Simulation summary

Within r²SCAN, benitoite-type TlGe3TaO9 (for T = 300 K) is found to have an intragranular κ_lat along the a axis (grain size 100 nm) of 0.73 W/m-K and an intragrain lattice thermal conductivity along b for a grain size of 100 nm of 0.73 W/m-K. Within HSE, BiMg2O4 (Fd-3m) is found to have a maximum absolute local magnetic moment on O (atomic-sphere integration) of 0.18 Bohr magnetons. CoNi3Ag2 (P3m1) was studied in GGA-PBEsol, where its density ρ equals 9.912 g cm⁻³, its average nearest-neighbor distance equals 2.493 Å, its a-axis length equals 2.622 Å, its lattice parameter c equals 12.69 Å and its ⟨dNN⟩ (Ag site, 12-fold coordination) equals 2.718 Å. Pd14AuGe (Amm2) was studied in r²SCAN, where its mean Bader charge on palladium atoms equals -0.02 e, its mean Bader charge on gold atoms equals -0.21 e and its mean Bader charge on germanium atoms equals 0.54 e. Within r²SCAN+U, Ca3Mn2CmO8 (P4mm) is found to have a per-atom electron population of the occupied O(2p) states of 5.1 and a centre of gravity of the occupied O 2p states with respect to the Fermi energy of -4.10 eV. Within r²SCAN, Sc2RuZnC (P4/mmm) is found to have an elastic constant C11 of 266 GPa, an elastic constant C12 of 24.7 GPa, an elastic constant C13 of 66.0 GPa, an elastic constant C33 of 455 GPa, an elastic constant C44 of 64.4 GPa and an elastic constant C66 of 45.8 GPa. Y3Zn3Ga8 (Immm) was studied in r²SCAN, where its density of states at the Fermi level equals 0.31 per eV per atom. Within r²SCAN, Co3Ge (Pm-3m) is found to have a density of states at the Fermi level of 0.69 per eV per atom. Sr2PtCu (Amm2) was studied in r²SCAN, where its CIE L* equals 73, its a* (CIELAB colour) equals 0.00, its CIELAB b* equals 5 and its CIELAB chroma C* equals 5. V7Co (I4/mmm) was studied in r²SCAN, where its zz component of the Co electric-field-gradient tensor in its principal axis system equals 0.99 ×10²¹ V/m², its Co-site field-gradient asymmetry parameter equals 0.00, its absolute value of the nuclear quadrupole coupling constant of cobalt equals 10.0 MHz and its highest nuclear quadrupole resonance frequency of cobalt equals 2.15 MHz. Within r²SCAN+U, RbNa2CrF8 (P-1) is found to have a Cr–F nearest-neighbor distance of 1.81 Å, a F–F nearest-neighbor distance of 1.97 Å, a Na–F nearest-neighbor distance of 2.26 Å and a Rb–F nearest-neighbor distance of 2.92 Å. Within r²SCAN+rVV10, C5H16ClN2O4PPd (P-1) is found to have a heat of formation of -0.6 eV per atom.